Calculated properties

Formula	Space group	Theory	Result
monoclinic GdO4Ru	No. 15	r2SCAN+rVV10	G-modulus 78 GPa; elastic modulus 203 GPa
orthorhombic ordered Sr0.5Ca0.5Cu2	No. 71	r2SCAN	G-modulus 24.6 GPa; elastic modulus 64.3 GPa; Poisson ratio (ν) 0.31; volumetric mass density 5.11 g/cc; modulus of hydrostatic compression 52.6 GPa; universal anisotropy index (5G_V/GR + KV/KR − 6) 0.27
triclinic C6H7K2NO9S	No. 2	r2SCAN+rVV10	G-modulus 7.7 GPa; elastic modulus 20.7 GPa; Poisson ratio (ν) 0.35; volumetric mass density 1.95 g/cc; modulus of hydrostatic compression 21.3 GPa; universal anisotropy index (5G_V/GR + KV/KR − 6) 5.6
Zr4PdGe	P4/mcc	r2SCAN	G-modulus 50.0 GPa; elastic modulus 133 GPa; Poisson ratio (ν) 0.33; volumetric mass density 7.46 g/cc; modulus of hydrostatic compression 127 GPa; universal anisotropy index (5G_V/GR + KV/KR − 6) 0.32
FeAl15Sb12As4	R3m	r2SCAN+rVV10	G-modulus 32 GPa; elastic modulus 82 GPa
orthorhombic Ba3OSi	No. 62	r2SCAN+rVV10	G-modulus 23.1 GPa; elastic modulus 58.8 GPa; Poisson ratio (ν) 0.27; volumetric mass density 4.99 g/cc; modulus of hydrostatic compression 42.6 GPa; universal anisotropy index (5G_V/GR + KV/KR − 6) 0.05
orthorhombic La2Pt	No. 62	r2SCAN	G-modulus 15.7 GPa; elastic modulus 42.7 GPa; Poisson ratio (ν) 0.36; volumetric mass density 9.04 g/cc; modulus of hydrostatic compression 52.3 GPa; universal anisotropy index (5G_V/GR + KV/KR − 6) 0.21
cubic ordered Cd0.75Zn0.25Se	No. 215	r2SCAN+rVV10	G-modulus 17 GPa; elastic modulus 47 GPa
orthorhombic CrV4W	No. 65	r2SCAN	G-modulus 71 GPa; elastic modulus 187 GPa
triclinic Ag(C6H6N4)(PF6)	No. 2	r2SCAN+rVV10	G-modulus 10.6 GPa; elastic modulus 28.1 GPa; Poisson ratio (ν) 0.32; volumetric mass density 2.54 g/cc; modulus of hydrostatic compression 18.8 GPa; universal anisotropy index (5G_V/GR + KV/KR − 6) 8.1
rhombohedral Co15Ga2Nd2	No. 166	r2SCAN	G-modulus 52.9 GPa; elastic modulus 142 GPa; Poisson ratio (ν) 0.34; volumetric mass density 8.68 g/cc; modulus of hydrostatic compression 153 GPa; universal anisotropy index (5G_V/GR + KV/KR − 6) 0.84
rhombohedral Bi3O14Ru4Y	No. 166	r2SCAN	G-modulus 89.8 GPa; elastic modulus 233 GPa; Poisson ratio (ν) 0.30; volumetric mass density 8.20 g/cc; modulus of hydrostatic compression 192 GPa; universal anisotropy index (5G_V/GR + KV/KR − 6) 0.02
triclinic C2CsO6Pr	No. 2	r2SCAN	G-modulus 20.1 GPa; elastic modulus 52.6 GPa; Poisson ratio (ν) 0.31; volumetric mass density 4.34 g/cc; modulus of hydrostatic compression 43.8 GPa; universal anisotropy index (5G_V/GR + KV/KR − 6) 1.1
tetragonal AsBaPRh2	No. 107	r2SCAN	G-modulus 45.8 GPa; elastic modulus 117 GPa; Poisson ratio (ν) 0.28; volumetric mass density 7.23 g/cc; modulus of hydrostatic compression 86.3 GPa; universal anisotropy index (5G_V/GR + KV/KR − 6) 0.65
orthorhombic CuIn11O48W12	No. 69	r2SCAN+U	G-modulus 84 GPa; elastic modulus 220 GPa
orthorhombic PtSSi	No. 29	r2SCAN	G-modulus 90.7 GPa; elastic modulus 228 GPa; Poisson ratio (ν) 0.26; volumetric mass density 8.64 g/cc; modulus of hydrostatic compression 156 GPa; universal anisotropy index (5G_V/GR + KV/KR − 6) 0.35
orthorhombic ordered Cs0.5Na0.5C	No. 57	r2SCAN	G-modulus 8.9 GPa; elastic modulus 23.7 GPa; Poisson ratio (ν) 0.33; volumetric mass density 3.19 g/cc; modulus of hydrostatic compression 22.9 GPa; universal anisotropy index (5G_V/GR + KV/KR − 6) 0.78
Hf9Mo4Ge	P63/mmc	r2SCAN	G-modulus 63.7 GPa; elastic modulus 167 GPa; Poisson ratio (ν) 0.31; volumetric mass density 12.2 g/cc; modulus of hydrostatic compression 143 GPa; universal anisotropy index (5G_V/GR + KV/KR − 6) 0.13
orthorhombic Os2Re	No. 63	r2SCAN	G-modulus 261 GPa; elastic modulus 649 GPa
orthorhombic AsCoMn	No. 62	r2SCAN	G-modulus 66.8 GPa; elastic modulus 161 GPa; Poisson ratio (ν) 0.20; volumetric mass density 7.87 g/cc; modulus of hydrostatic compression 88.0 GPa; universal anisotropy index (5G_V/GR + KV/KR − 6) 0.17
monoclinic FeMnO12V4	No. 5	r2SCAN+U	G-modulus 26.5 GPa; elastic modulus 69.1 GPa; Poisson ratio (ν) 0.30; volumetric mass density 3.38 g/cc; modulus of hydrostatic compression 57.6 GPa; universal anisotropy index (5G_V/GR + KV/KR − 6) 0.21
orthorhombic Co5NiSc6	No. 65	r2SCAN	G-modulus 65.2 GPa; elastic modulus 161 GPa; Poisson ratio (ν) 0.24; volumetric mass density 5.54 g/cc; modulus of hydrostatic compression 102 GPa; universal anisotropy index (5G_V/GR + KV/KR − 6) 0.03
trigonal Se3Zr2	No. 163	r2SCAN	G-modulus 43.8 GPa; elastic modulus 108 GPa; Poisson ratio (ν) 0.24; volumetric mass density 5.87 g/cc; modulus of hydrostatic compression 68.1 GPa; universal anisotropy index (5G_V/GR + KV/KR − 6) 0.25
hexagonal Mg3PtSi2Y3	No. 189	r2SCAN	G-modulus 56.2 GPa; elastic modulus 137 GPa; Poisson ratio (ν) 0.22; volumetric mass density 5.10 g/cc; modulus of hydrostatic compression 80.8 GPa; universal anisotropy index (5G_V/GR + KV/KR − 6) 0.40
trigonal CaO6SiTe	No. 149	r2SCAN	G-modulus 71 GPa; elastic modulus 180 GPa
monoclinic Ga3RuY3	No. 12	r2SCAN	G-modulus 35.0 GPa; elastic modulus 91.8 GPa; Poisson ratio (ν) 0.31; volumetric mass density 6.25 g/cc; modulus of hydrostatic compression 81.1 GPa; universal anisotropy index (5G_V/GR + KV/KR − 6) 2.1
tetragonal HfIr2LaNb	No. 119	r2SCAN	G-modulus 46.3 GPa; elastic modulus 126 GPa; Poisson ratio (ν) 0.36; volumetric mass density 12.1 g/cc; modulus of hydrostatic compression 148 GPa; universal anisotropy index (5G_V/GR + KV/KR − 6) 0.44
GdCoGa5	P4/mmm	r2SCAN	G-modulus 62 GPa; elastic modulus 153 GPa
orthorhombic ZrAs2 (zirconium diarsenide)	No. 62	r2SCAN	G-modulus 76 GPa; elastic modulus 188 GPa
Y4Pd3Zn	Pmm2	r2SCAN	G-modulus 24.5 GPa; elastic modulus 66.7 GPa; Poisson ratio (ν) 0.36; volumetric mass density 6.79 g/cc; modulus of hydrostatic compression 80.5 GPa; universal anisotropy index (5G_V/GR + KV/KR − 6) 0.57
NaMn2PtAs	P4/nmm	r2SCAN	G-modulus 33 GPa; elastic modulus 82 GPa
orthorhombic BaMg2Rh	No. 63	r2SCAN	G-modulus 19.5 GPa; elastic modulus 49.3 GPa; Poisson ratio (ν) 0.27; volumetric mass density 4.55 g/cc; modulus of hydrostatic compression 34.2 GPa; universal anisotropy index (5G_V/GR + KV/KR − 6) 0.44